Simulation summary

KFeF₄ (potassium iron fluoride) in Pnma, orthorhombic
functional: r2SCAN+U
highest spin moment in any atom-centred sphere: 4.03 μB
altermagnetic stabilisation energy, min E_other − min E_AM: 0.0 meV per magnetic atom